Calculated properties

Cs2PbBr4 (#12); DFT-r2SCAN; shortest distance from Pb to its first shell of neighbours: 3.025 Å; longest distance from Pb to its first shell of neighbours: 3.070 Å